First-principles data

[r2SCAN meta-GGA] rhombohedral CaPd6Ga12 (R-3m): imaginary part of the interband dielectric function at 3 eV = 13, imaginary part of the interband dielectric function at 5 eV = 6.4